DFT results

| formula | space group | case | functional | result |
|---|---|---|---|---|
| Cr4 Mn1 Se8 Zn1 | F4̄3m | T = 300 K | r2SCAN | cubic forces at classical thermal displacements percent of harmonic 17; four phonon percent of heat carrying phonons scattering 5; tunnelling percent of conductivity 2 |
| Ag1 Mo1 Ni2 | I4/mmm | - | HSE06 | density of states within about 0.2 eV of the Fermi level 0.610 states/eV per atom; mean Fermi velocity 3.751 10⁵ m/s |